Calculated properties

DFT-r2SCAN run on Pt2Si in I4/mmm (remark: metallic, and in good metals electrons carry most of the heat) finished: electronic thermal conductivity from the Wiedemann–Franz law at 300 K = 170 W/m-K, bulk/shear modulus ratio = 3.03, P-wave velocity VP = 4.68 km s⁻¹, speed of sound (transverse waves) = 2.24 km s⁻¹, mean acoustic wave velocity = 2.52 km s⁻¹, ΘD = 301 K, κL,min = 0.82 W/m-K
DFT-r2SCAN run on Zr3PbO (zirconium lead oxide) in No. 63 (remark: metallic, and in good metals electrons carry most of the heat) finished: electronic thermal conductivity from the Wiedemann–Franz law at 300 K = 5.5 W/m-K, bulk/shear modulus ratio = 3.17, P-wave velocity VP = 4.68 km s⁻¹, speed of sound (transverse waves) = 2.20 km s⁻¹, mean acoustic wave velocity = 2.48 km s⁻¹, ΘD = 278 K, κL,min = 0.72 W/m-K
DFT-r2SCAN run on Cu3GeS4 in No. 121 (remark: metallic, and in good metals electrons carry most of the heat) finished: electronic thermal conductivity from the Wiedemann–Franz law at 300 K = 23 W/m-K, bulk/shear modulus ratio = 2.55, P-wave velocity VP = 5.40 km s⁻¹, speed of sound (transverse waves) = 2.74 km s⁻¹, mean acoustic wave velocity = 3.07 km s⁻¹, ΘD = 349 K, κL,min = 0.88 W/m-K
DFT-r2SCAN run on B2 NiGa in Pm-3m (remark: metallic, and in good metals electrons carry most of the heat) finished: electronic thermal conductivity from the Wiedemann–Franz law at 300 K = 72 W/m-K, bulk/shear modulus ratio = 3.52, P-wave velocity VP = 5.23 km s⁻¹, speed of sound (transverse waves) = 2.38 km s⁻¹, mean acoustic wave velocity = 2.68 km s⁻¹, ΘD = 349 K, κL,min = 1.1 W/m-K
DFT-r2SCAN run on ScPt6Cu intermetallic in No. 123 (remark: metallic, and in good metals electrons carry most of the heat) finished: electronic thermal conductivity from the Wiedemann–Franz law at 300 K = 44 W/m-K, bulk/shear modulus ratio = 2.68, P-wave velocity VP = 4.42 km s⁻¹, speed of sound (transverse waves) = 2.20 km s⁻¹, mean acoustic wave velocity = 2.47 km s⁻¹, ΘD = 298 K, κL,min = 0.80 W/m-K
DFT-r2SCAN run on Pd2Ge (palladium germanide) in No. 129 (remark: metallic, and in good metals electrons carry most of the heat) finished: electronic thermal conductivity from the Wiedemann–Franz law at 300 K = 25 W/m-K, bulk/shear modulus ratio = 3.71, P-wave velocity VP = 4.61 km s⁻¹, speed of sound (transverse waves) = 2.05 km s⁻¹, mean acoustic wave velocity = 2.32 km s⁻¹, ΘD = 277 K, κL,min = 0.78 W/m-K
DFT-r2SCAN run on CaAg2Zn3 in P6/mmm (remark: metallic, and in good metals electrons carry most of the heat) finished: electronic thermal conductivity from the Wiedemann–Franz law at 300 K = 58 W/m-K, bulk/shear modulus ratio = 2.35, P-wave velocity VP = 4.19 km s⁻¹, speed of sound (transverse waves) = 2.18 km s⁻¹, mean acoustic wave velocity = 2.44 km s⁻¹, ΘD = 275 K, κL,min = 0.68 W/m-K
r2SCAN+rVV10 run on InSnSb (indium tin antimonide) in No. 156 (remark: metallic, and in good metals electrons carry most of the heat) finished: r²SCAN Wiedemann-Franz electronic thermal conductivity κel at 300 K = 37 W/m-K, bulk/shear modulus ratio = 1.74, P-wave velocity VP = 3.32 km s⁻¹, speed of sound (transverse waves) = 1.89 km s⁻¹, mean acoustic wave velocity = 2.10 km s⁻¹, ΘD = 204 K, κL,min = 0.42 W/m-K
DFT-r2SCAN run on La2Al7 in P-3m1 (remark: metallic, and in good metals electrons carry most of the heat) finished: electronic thermal conductivity from the Wiedemann–Franz law at 300 K = 27 W/m-K, bulk/shear modulus ratio = 1.53, P-wave velocity VP = 5.79 km s⁻¹, speed of sound (transverse waves) = 3.43 km s⁻¹, mean acoustic wave velocity = 3.80 km s⁻¹, ΘD = 408 K, κL,min = 0.92 W/m-K
DFT-r2SCAN run on Sc4CSeS2 in P2/m (remark: metallic, and in good metals electrons carry most of the heat) finished: electronic thermal conductivity from the Wiedemann–Franz law at 300 K = 21 W/m-K, bulk/shear modulus ratio = 1.42, P-wave velocity VP = 7.22 km s⁻¹, speed of sound (transverse waves) = 4.35 km s⁻¹, mean acoustic wave velocity = 4.81 km s⁻¹, ΘD = 555 K, κL,min = 1.3 W/m-K
DFT-r2SCAN run on Li15Ge4 (lithium germanide) in No. 220 (remark: metallic, and in good metals electrons carry most of the heat) finished: electronic thermal conductivity from the Wiedemann–Franz law at 300 K = 4.9 W/m-K, bulk/shear modulus ratio = 1.44, P-wave velocity VP = 5.12 km s⁻¹, speed of sound (transverse waves) = 3.08 km s⁻¹, mean acoustic wave velocity = 3.40 km s⁻¹, ΘD = 402 K, κL,min = 0.99 W/m-K
DFT-r2SCAN run on Ru3Ir intermetallic in No. 194 (remark: metallic, and in good metals electrons carry most of the heat) finished: electronic thermal conductivity from the Wiedemann–Franz law at 300 K = 100 W/m-K, bulk/shear modulus ratio = 1.74, P-wave velocity VP = 6.43 km s⁻¹, speed of sound (transverse waves) = 3.66 km s⁻¹, mean acoustic wave velocity = 4.07 km s⁻¹, ΘD = 507 K, κL,min = 1.3 W/m-K
DFT-r2SCAN run on TaW3 in Cmcm (remark: metallic, and in good metals electrons carry most of the heat) finished: electronic thermal conductivity from the Wiedemann–Franz law at 300 K = 160 W/m-K, bulk/shear modulus ratio = 2.25, P-wave velocity VP = 4.99 km s⁻¹, speed of sound (transverse waves) = 2.64 km s⁻¹, mean acoustic wave velocity = 2.95 km s⁻¹, ΘD = 346 K, κL,min = 0.89 W/m-K
DFT-r2SCAN run on ZrVSi in P4/nmm (remark: metallic, and in good metals electrons carry most of the heat) finished: electronic thermal conductivity from the Wiedemann–Franz law at 300 K = 41 W/m-K, bulk/shear modulus ratio = 1.98, P-wave velocity VP = 6.70 km s⁻¹, speed of sound (transverse waves) = 3.68 km s⁻¹, mean acoustic wave velocity = 4.10 km s⁻¹, ΘD = 481 K, κL,min = 1.2 W/m-K
DFT-r2SCAN run on CoRuGaGe in F-43m (remark: metallic, and in good metals electrons carry most of the heat) finished: electronic thermal conductivity from the Wiedemann–Franz law at 300 K = 36 W/m-K, bulk/shear modulus ratio = 4.05, P-wave velocity VP = 5.15 km s⁻¹, speed of sound (transverse waves) = 2.22 km s⁻¹, mean acoustic wave velocity = 2.51 km s⁻¹, ΘD = 319 K, κL,min = 0.98 W/m-K
DFT-r2SCAN run on ZnAl intermetallic in No. 166 (remark: metallic, and in good metals electrons carry most of the heat) finished: electronic thermal conductivity from the Wiedemann–Franz law at 300 K = 170 W/m-K, bulk/shear modulus ratio = 3.11, P-wave velocity VP = 5.06 km s⁻¹, speed of sound (transverse waves) = 2.40 km s⁻¹, mean acoustic wave velocity = 2.70 km s⁻¹, ΘD = 324 K, κL,min = 0.89 W/m-K